r2SCAN+rVV10 run on 1T-TaSe2 in P-3m1 finished: unit cell volume = 66.95 Å³, number of atoms in the cell = 3
r²SCAN run on C4 Ti1 V3 in R-3m, #166 finished: cell volume V (hexagonal axes, 24 atoms) = 220.3 Å³
MACE-MPA-0 (machine-learned potential) run on Al8 Hg1 Pt3 in Pm-3m, #221 finished: cell volume V (12 atoms) = 217.1 Å³
MACE-MPA-0 (machine-learned potential) run on MgAgAs-type ScAuSn finished: volume of the unit cell (12 atoms) = 278.8 Å³, volume per atom = 23.23 Å³
r²SCAN run on N1 Si1 Y3 in Cmcm, #63 finished: cell volume (Z = 4) = 417.4 Å³
r²SCAN run on Al6 Ni3 Pt1 Ru2 in P4/mmm, #123 finished: unit cell volume (12 atoms) = 153.1 Å³
rev-vdW-DF2 run on Pt2 Se6 Zr1 in C2/m, #12 finished: cell volume V (18 atoms) = 405.4 Å³
MACE-MPA-0 (machine-learned potential) run on Ba2 O9 Sc1 Sr1 Ti2 in P-3m1, #164 finished: volume of the unit cell (15 atoms) = 201.0 Å³
PBE0 run on bcc Ba finished: conventional cell volume = 134.3 Å³, number of atoms in the cell = 2, volume per atom = 67.16 Å³
r2SCAN+rVV10 run on Cr1 Se2 in Cmcm, #63 finished: unit-cell volume = 230.1 Å³, number of atoms in the cell = 12
r²SCAN run on C1 Ti1 V1 in I41md, #109 finished: unit cell volume = 286.3 Å³, number of formula units Z = 8
r2SCAN+rVV10 run on Nb1 O3 Tl1 in P4mm, #99 finished: volume of the conventional unit cell = 75.85 Å³, number of atoms in the cell = 5, volume per atom = 15.17 Å³
r2SCAN+D4 run on Bi1 Li5 S4 in Immm, #71 finished: unit cell volume = 377.2 Å³, number of formula units Z = 2
r²SCAN run on O5 Si1 V2 in I41/amd, #141 finished: unit cell volume = 357.1 Å³, number of formula units Z = 4
PBEsol run on B2 C1 Si1 Zn1 in Pmn21, #31 finished: unit cell volume = 123.7 Å³, number of formula units Z = 2
r2SCAN+rVV10 run on Ga2 Te4 Zn1 in P-42m, #111 finished: unit cell volume = 209.5 Å³, number of formula units Z = 1, volume per atom = 29.93 Å³
HSE06 run on Cd1 Cu2 S2 Se2 Sn1 in C2, #5 finished: conventional cell volume = 370.0 Å³, number of formula units Z = 2, volume per atom = 23.13 Å³
HSE06 run on O5 S1 Si1 in I212121, #24 finished: cell volume = 478.8 Å³, number of formula units Z = 4, volume per atom = 17.10 Å³
LDA run on Pd3 Pt1 in Pmm2, #25 finished: cell volume = 57.59 Å³, number of formula units Z = 1
r2SCAN+D4 run on wurtzite BP finished: volume of the conventional unit cell = 46.20 Å³, number of atoms in the cell = 4
r2SCAN+U+rVV10 run on Br7 Mn2 Ru1 in C2/m, #12 finished: volume of the conventional unit cell = 1084 Å³, number of formula units Z = 4
PET-MAD-S 1.6 (machine-learned potential) run on Ga2 Se1 Te3 Tl2 in Fmm2, #42 finished: cell volume V = 978.4 Å³, number of atoms in the cell = 32, volume per atom = 30.57 Å³
r²SCAN run on Ga1 Hf2 Rh1 in P4/mmm, #123 finished: cell volume (Z = 1) = 70.72 Å³
r2SCAN+rVV10 run on Bi2 Ca2 P1 Sc2 in I4/mmm, #139 finished: unit cell volume (Z = 2) = 390.7 Å³